Simulation summary

At the r2SCAN level, Sr2ZnIn [Fm-3m] shows an interband part of Im ε(ω) at a photon energy of 3 eV of 4.4 and an interband part of Im ε(ω) at a photon energy of 5 eV of 5.9.